Simulation summary

Q: What does r²SCAN give for CRuSc2Sn [P4/mmm]?
A: The mean imaginary part of the interband dielectric function from 800 to 2500 nm is 24.

Q: What does PBEsol give for BrI3InKRb2 [Pm] (remark: doubtful)?
A: The electron effective mass is 0.48 mₑ.

Q: What does GW (G₀W₀@r2SCAN) give for a sulfur atom occupying an oxygen lattice site (site 2 of 4) in CaO4Sb [P-1] (1-in-16 replacement)?
A: The calculated maximum gap around the Fermi energy is 4.803 eV and the calculated occupied-unoccupied gap is 4.803 eV.

Task: estimate the r²SCAN result for the KSbSn (10-12) surface [P63mc] (remark: may be polar).
Answer: specific surface energy 0.46 J/m²

Task: estimate the PBEsol, with the gap widened to HSE06's result for BeSe2Zn [I-42d].
Answer: optical dielectric constant ε_∞ with the gap opened to match HSE06 5.8 and static dielectric constant ε_0 with a scissor correction to the HSE06 gap 8.4

Q: What does Boltzmann equation in r2SCAN+rVV10 give for CuIrLiRhSn2Zr2 [P-4m2] (remark: without scattering by electrons)?
A: The max/min LTC anisotropy at 300 K (DFT-r2SCAN + BTE) is 1.14, the lowest directional κ_L at 300 K (r2SCAN, phonon BTE) is 1.47 W/m·K and the isotropic average of the lattice thermal conductivity tensor at 300 K (Boltzmann transport, r2SCAN meta-GGA) is 1.61 W/m·K.

Task: estimate the r2SCAN + spin-orbit coupling result for holes in LaTeCl [P4/nmm] (remark: The undoped crystal's own electrons and holes change the coefficient by 10 μV/K or more up to 10¹⁹ per cm³ at 900 K, and the second set's often at heavier doping and lower temperature too. Those values hang on the gap, and on giving electrons and holes the same relaxation time. r2SCAN usually makes a gap too narrow. HSE06 gives these bands a gap of 0.89 eV).
Answer: S (600 K, doping 1e+18 cm⁻³) 583 uV/K, S (600 K, doping 1e+19 cm⁻³) 392 uV/K, S (600 K, doping 1e+20 cm⁻³) 206 uV/K and S (600 K, doping 1e+21 cm⁻³) 64 uV/K

Q: What does r2SCAN+rVV10 give for Ia-3 Gd2O3(110) on P42/mnm TiO2(100)?
A: The work of separation W_sep is 1.16 J/m², the minimum distance across the interface d_min is 1.79 angstrom and the interfacial dipole energy is -2.72 eV.

Task: estimate the r²SCAN result for the LaPt2Sn2 (001) surface [P21/m] (outermost layer La, subsurface Sn).
Answer: work function 2.10 eV

Q: What does r2SCAN + spin-orbit coupling give for Cr3SiZr2 [Cmcm]?
A: The anisotropy constant K is 0.22 MJ/m³, the MAE is 0.045 meV per magnetic atom, the μ₀H_K is 1.9 T, the hardness parameter κ is 1.77, the theoretical (BH)_max is 18 kJ/m³ and the net spin magnetization is 0.30 T.

Task: estimate the r²SCAN result for BS2Se3Th6 [C2/m].
Answer: formation energy -1.65 eV atom⁻¹

Q: What does r2SCAN shifted to the HSE06 gap give for Bi2CuNbO6 [P21/c]?
A: The refractive index in the long-wavelength limit is 2.50, the electronic contribution to the dielectric constant is 6.24, the optical constant n at 589 nm is 2.67, the long-wavelength birefringence is 0.097, the birefringence (λ = 589 nm) is 0.115 and the photon energy hν at the 1 per micron onset of direct absorption is 2.78 eV.

Task: estimate the r²SCAN result for La5RuAg2 [Pbam].
Answer: calculated VBM–CBM gap 0.00 eV

Q: What does r2SCAN+rVV10 give for a-Hf0.56Nb0.44O2.22 (remark: a learned potential made the glass)?
A: The density ρ is 6.87 g/cm³.

Task: estimate the r2SCAN+rVV10 result for the TaSi2(11−21) (C40 structure)–Re(0001) interface (remark: this method failed its lab check).
Answer: work of separation W_sep 4.91 J/m², work of adhesion (capped at twice the metal surface energy) 4.91 J/m² and contact angle 58 degrees

Task: estimate the r²SCAN result for Au2Pd [C2/m].
Answer: interband ε_2 at 3 eV 11 and interband ε_2 at 5 eV 4.9

Q: What does rev-vdW-DF2 give for Ta5W3 [Im-3m]?
A: The density of states within about 0.2 eV of the Fermi energy is 0.924 states/eV per atom.

Q: What does r²SCAN give for AgAlBa [C2/m]?
A: The N(E_F) is 0.61 per eV per atom.

Measurements on bulk LiInSe2 (Pna21) find a band gap of 2.85 eV.
Task: estimate the HSEsol result for the (10-10) surface of LiInSe2 [R-3m] (5.6 Å film).
Answer: calculated VBM–CBM gap 1.39 eV

Task: estimate the PET-OMat-S (machine-learned potential) result for Mn2NiPt9 [P-3m1].
Answer: lowest optical-branch frequency at the BZ center (negative for an imaginary mode) 64.78 cm⁻¹

Q: What does r²SCAN give for Ba3Cu2Er2O10Pt [C2/m] (for T = 600 K)?
A: The frequency at which the normalised accumulated lattice thermal conductivity for 100 nm crystallites reaches 50% is 56 cm⁻¹ and the frequency at which the normalised accumulated lattice thermal conductivity for 100 nm crystallites reaches 90% is 289 cm⁻¹.

Q: What does r²SCAN give for Ru3W [P-6m2] (for T = 600 K)?
A: The κ-weighted median phonon group velocity for transport along the most conductive direction is 1.7 km s⁻¹ and the median τ_ph (heat carriers, highest-κ direction) is 5.8 ps.

Task: estimate the r²SCAN result for SrSeO4 [Cmcm] (at 300 K).
Answer: median free path of the heat carriers 19 nm and median group velocity of heat-carrying phonons 2.9 km s⁻¹

Q: What does r²SCAN give for SrMgSi2P4 [I-4]?
A: The K is 50.8 GPa.